r2SCAN+rVV10 gives the TiAl (101)/β-gallia-structured Al₂O₃ (100) interface (remark: this method failed a lab check: a work of adhesion's change between two substrates) a work of separation of 0.82 J/m², a work of adhesion (at most twice the metal's surface energy) of 0.82 J/m² and a contact angle of 127 degrees.
r2SCAN+rVV10 predicts that the Fm3̄m HgF₂ (111)/Cmcm InVO₄ (010) interface, lattice match 2 has a work of separation of 1.38 J/m², a shortest distance across of 2.05 Å and an interface dipole of -1.45 eV.